Computed values

formula  symmetry  method  result
trigonal NaO$_{6}$TaTe  P$\bar{3}$1c  r2SCAN  occupation n_5d per Ta atom 2.3; occupied Ta 5d band centre relative to the VBM -3.21 eV; occupation n_5s per Te atom 0.7; occupied Te 5s band centre relative to the VBM -8.71 eV; occupation n_5p per Te atom 1.2; occupied Te 5p band centre relative to the VBM -4.95 eV
tetragonal AgEuFSe  P4/nmm  r2SCAN  occupation n_4p per Se atom 4.8; E$_{F}$-referenced center of mass of the occupied Se 4p partial DOS -4.08 eV; occupation n_2p per F atom 5.5; E$_{F}$-referenced center of mass of the occupied F 2p partial DOS -7.28 eV
monoclinic As$_{2}$Fr$_{2}$In$_{2}$O  C2/m  r2SCAN+rVV10  occupation n_4p per As atom 4.0; occupied As 4p band centre relative to the VBM -1.47 eV; occupation n_2p per O atom 5.1; occupied O 2p band centre relative to the VBM -2.49 eV
monoclinic Cl$_{6}$K$_{3}$Tl  P2$_{1}$/c  r2SCAN+rVV10  occupation n_3p per K atom 6.0; occupied K 3p band centre relative to the VBM -10.93 eV; occupation n_6s per Tl atom 1.0; occupied Tl 6s band centre relative to the VBM -5.25 eV; occupation n_6p per Tl atom 1.3; occupation n_3p per Cl atom 5.6
trigonal C$_{2}$Ga$_{2}$Nb$_{3}$V  P3m1  r2SCAN  occupation n_4p per Ga atom 2.1; E$_{F}$-referenced center of mass of the occupied Ga 4p partial DOS -3.07 eV; occupation n_2p per C atom 3.2; E$_{F}$-referenced center of mass of the occupied C 2p partial DOS -4.69 eV
monoclinic F$_{8}$H$_{2}$K$_{2}$Pt  P2$_{1}$/c  r2SCAN  occupation n_3p per K atom 6.0; occupied K 3p band centre relative to the VBM -10.79 eV; occupation n_5d per Pt atom 7.4; occupied Pt 5d band centre relative to the VBM -3.23 eV; occupation n_1s per H atom 0.3; occupied H 1s band centre relative to the VBM -7.28 eV
rhombohedral ordered Mg$_{0.5}$Hg$_{0.5}$S  R3m  r2SCAN  occupation n_5d per Hg atom 10; occupied Hg 5d band centre relative to the VBM -6.19 eV; occupation n_3p per S atom 5.2; occupied S 3p band centre relative to the VBM -2.28 eV
cubic AuMgPdSn  F$\bar{4}$3m  r2SCAN  occupation n_5p per Sn atom 3.3; E$_{F}$-referenced center of mass of the occupied Sn 5p partial DOS -3.93 eV
tetragonal Mo$_{2}$NaNpO$_{8}$  I$\bar{4}$  r2SCAN+U  occupation n_6d per Np atom 1.1; occupied Np 6d band centre relative to the VBM -5.63 eV; occupation n_5f per Np atom 4.1; occupied Np 5f band centre relative to the VBM -0.26 eV; occupation n_4d per Mo atom 3.4; occupied Mo 4d band centre relative to the VBM -6.35 eV
tetragonal AgCa$_{5}$Ga$_{4}$  P4/mmm  r2SCAN  occupation n_4d per Ag atom 9.9; E$_{F}$-referenced center of mass of the occupied Ag 4d partial DOS -4.88 eV; occupation n_4s per Ga atom 1.6; E$_{F}$-referenced center of mass of the occupied Ga 4s partial DOS -5.86 eV; occupation n_4p per Ga atom 2.7; E$_{F}$-referenced center of mass of the occupied Ga 4p partial DOS -1.47 eV
tetragonal Ga$_{2}$Ir$_{4}$MgNi  P4/mmm  r2SCAN  occupation n_4p per Ga atom 2.5; E$_{F}$-referenced center of mass of the occupied Ga 4p partial DOS -4.59 eV
cubic Cr$_{4}$GaTe$_{8}$  F$\bar{4}$3m  r2SCAN+rVV10  occupation n_4s per Ga atom 1.2; E$_{F}$-referenced center of mass of the occupied Ga 4s partial DOS -7.52 eV; occupation n_4p per Ga atom 1.9; occupation n_3d per Cr atom 4.9; E$_{F}$-referenced center of mass of the occupied Cr 3d partial DOS -2.07 eV; occupation n_5s per Te atom 1.8